Calculated properties

tetragonal AgYTe2 in P-42_1m, #113 / perturbation theory (r2SCAN) / electronic permittivity, as AMSET was given it 9.7
monoclinic CaGeSe2 in Pm, #6 / perturbation theory (r2SCAN) / electronic permittivity, as AMSET was given it 10.8
CaI2 in P-3m1 / perturbation theory (r2SCAN) / electronic permittivity, as AMSET was given it 3.6
tetragonal Ga4GeSb2Se in I-4, #82, temperature: 600, bands: hse06, carriers: electrons, doping: 19 / perturbation theory (r2SCAN) / electronic permittivity, as AMSET was given it 14.3
tetragonal BiSr4AsO in I4mm, #107 / perturbation theory (r2SCAN) / electronic permittivity, as AMSET was given it 7.3
monoclinic Cu2BaSiTe4 in Cc, #9, temperature: 600, bands: hse06, carriers: holes, doping: 19 / perturbation theory (r2SCAN) / electronic permittivity, as AMSET was given it 8.9